Simulation summary

Compound & Symmetry & System & Functional & Remark & Result & expt. \\
\hline
Si2N2O & Cmc21 & O on N's site next to interstitial H & HSE06 hybrid DFT & O_N–H_i(+2) is lower with its parts further apart & μ$_{spin}$(q = +2) 0 Bohr magnetons & - \\
AmO$_{6}$Ti$_{2}$ & C2/m & - & r²SCAN shifted to the HSE06 gap & - & long-wavelength index of refraction 2.26; high-frequency dielectric constant 5.09; refractive index at 589 nm 2.34; long-wavelength birefringence 0.034; optical birefringence at 589 nm 0.040; constringence 19 & - \\
InSnSr$_{2}$ & Fm-3m & (110) facet, 11.3 Å film & GGA-PBEsol & - & surface energy per unit area 0.54 J/m2 & - \\
Ca$_{4}$N$_{4}$Os & P-1 & (-112) facet & r2SCAN meta-GGA & - & surface energy per unit area 0.80 J/m2 & - \\
CMg$_{23}$Pr$_{6}$ & Fm-3m & - & r2SCAN meta-GGA & - & V$_{zz}$(C) 0.00 ×10²¹ V/m² & - \\
GaMoO$_{6}$W & Pc & - & r²SCAN+U & - & Ga-projected mean phonon frequency 224 cm^-1; W-projected mean phonon frequency 179 cm^-1; Mo-projected mean phonon frequency 243 cm^-1; O-projected mean phonon frequency 468 cm^-1 & - \\
FeO$_{11}$P$_{3}$ & C2/c & (11-1) facet, O termination above half a layer of O, O, P, half a layer of O, O, O and P & r²SCAN+U & - & filled surface-state level above E$_{v}$ 0.98 eV; onset of empty surface states below the bulk CB edge 0.11 eV; direction-averaged surface stress (tensile positive) 0.3 N/m & - \\
In$_{3}$Sb$_{3}$Sc$_{10}$ & P-62m & - & r2SCAN meta-GGA & - & saturation magnetization 0.038 T; spin polarization of the density of states at the Fermi level -12 % & - \\
rutile O$_{2}$Ti & P4$_{2}$/mnm & - & r²SCANh & of the electrons alone, at long wavelengths & refractive index n 2.52; birefringence 0.215 & refractive index 2.7 (rutile, in air), size of the birefringence 0.287 (rutile, at 589 nm) \\
RhPd4In5 & P4/mmm & - & r2SCAN meta-GGA & - & mean Rh Bader volume 18.4 Å³; mean Pd Bader volume 18.4 Å³; mean In Bader volume 16.0 Å³ & - \\
Sr2LaAl9 & R-3m & - & r2SCAN meta-GGA & - & spectral width of the indefinite-permittivity range 0.00 eV; average interband ε₂ between 800 and 2500 nm 58 & - \\
orthorhombic Se$_{2}$Si & - & - & r²SCAN+rVV10 & - & highest lattice vibrational frequency 523 cm^-1; centroid of the phonon DOS 217 cm^-1; equivalent Debye temperature for the first phonon frequency moment 416 K; maximum phonon gap 93 cm^-1; zero-point vibrational energy (ZPVE) 40.3 meV/atom; constant-volume specific heat (Cv, 298 K) 0.355 J/(g K) & - \\